Calculated properties

cubic Laves phase Al2Lu in Fd-3m, No. 227 by rev-vdW-DF2 → unit cell volume (24 atoms) 456.7 Å³
hexagonal GaP by DFT (r2SCAN) → unit cell volume 82.21 Å³, number of formula units Z 2
Sn4Se3Te in R-3m, No. 166 by PET-OMat-S (machine-learned potential) → unit cell volume (hexagonal axes, 24 atoms) 695.1 Å³
Pt3SnS8 in C2/m, No. 12 by rVV10 → unit cell volume (24 atoms) 486.3 Å³